DFT results

r2SCAN run on rhombohedral TlPd3 (R-3m) finished: unit-cell volume (hexagonal axes) = 795.4 Å³, number of atoms in the cell = 48
SevenNet-0 (machine-learned potential) run on monoclinic SnNa2Cl5F (Cm) finished: unit-cell volume (Z = 2) = 450.1 Å³